1. Ni2Pt2Al (C2/m): SG4 unit cell volume 128.6 Å³, number of atoms in the cell 10
2. CaMnSbO$_{7}$ (P$\bar{3}$): r²SCAN+U+rVV10 unit cell volume 290.6 Å³, number of formula units Z 2
3. Pr$_{2}$MoC$_{2}$ (P4$_{2}$/mnm): DFT (r2SCAN) unit cell volume 359.8 Å³, number of atoms in the cell 20
4. PtAu$_{5}$ (C2/m): DFT (r2SCAN) unit cell volume 205.3 Å³, number of atoms in the cell 12
5. Pu$_{4}$Tc$_{7}$Ge$_{6}$ (Im$\bar{3}$m): DFT-PBEsol unit cell volume 561.3 Å³, number of atoms in the cell 34, volume per atom 16.51 Å³
6. CoTe (P6$_{3}$/mmc): DFT-PBEsol unit cell volume (4 atoms) 67.94 Å³
7. Zn$_{2}$Ga$_{5}$Al (Immm): DFT (r2SCAN) unit cell volume 265.0 Å³, number of formula units Z 2, volume per atom 16.56 Å³
8. LiYCu$_{4}$ (F$\bar{4}$3m): hybrid DFT (HSE06) unit cell volume 370.9 Å³, number of formula units Z 4, volume per atom 15.45 Å³